DFT results

Calculations on orthorhombic Sn6TaV5 in Immm, no. 71 with PBEsol yield a unit cell volume (24 atoms) of 477.3 Å³.
With LDA, we obtain for TiNbC2 in P4/mmm a unit cell volume of 41.43 Å³, a number of atoms in the cell of 4 and a volume per atom of 10.36 Å³.
With r2SCAN, we obtain for orthorhombic AsNa2PZn2 in Pmmn, no. 59 a unit cell volume of 249.5 Å³ and a number of formula units Z of 2.
Calculations on tetragonal CrN5V4 in I4/m, no. 87 with r2SCAN yield a unit cell volume (Z = 2) of 175.1 Å³.
With PBEsol, we obtain for MgZn3O4 in Pm a unit cell volume of 94.86 Å³ and a number of formula units Z of 1.
With r2SCAN, we obtain for hexagonal AgGeSr in P-6m2, no. 187 a unit cell volume (Z = 1) of 74.73 Å³.
With PET-MAD-S 1.6 (machine-learned potential), we obtain for orthorhombic CGeSi4 in Imm2, no. 44 a unit cell volume (Z = 2) of 200.2 Å³ and a volume per atom of 16.68 Å³.
With PET-OMAD-S (machine-learned potential), we obtain for hexagonal C3Mo2W in P-6m2, no. 187 a unit cell volume (Z = 1) of 61.31 Å³ and a volume per atom of 10.22 Å³.
With rVV10, we obtain for C12H8N2S4 in P-1 a unit cell volume of 301.3 Å³ and a number of atoms in the cell of 26.
Calculations on tetragonal Al8As9Hg in I-4m2, no. 119 with r2SCAN yield a unit cell volume (36 atoms) of 842.4 Å³.
Calculations on monoclinic Mo2NbO8V in P2/m, no. 10 with r2SCAN yield a unit cell volume of 130.2 Å³, a number of atoms in the cell of 12 and a volume per atom of 10.85 Å³.
With r2SCAN+rVV10, we obtain for 1T-CCl2Sc2 in P-3m1, no. 164 a unit cell volume (Z = 1) of 90.18 Å³.
Calculations on monoclinic F12Fe2Li3Mn in P21/c, no. 14 with r2SCAN+U yield a unit cell volume of 392.4 Å³, a number of atoms in the cell of 36 and a volume per atom of 10.90 Å³.
Calculations on orthorhombic ordered Hf0.5Ti0.5Zn2 in Pmmm, no. 47 with PBEsol yield a unit cell volume of 92.66 Å³ and a number of atoms in the cell of 6.
Calculations on monoclinic Li4N6Si2Sr3 in C2/m, no. 12 with r2SCAN yield a unit cell volume (Z = 2) of 365.4 Å³.
With PBEsol, we obtain for rhombohedral AlGa3NSb3 in R3m, no. 160 a unit cell volume (hexagonal axes) of 580.6 Å³ and a number of atoms in the cell of 24.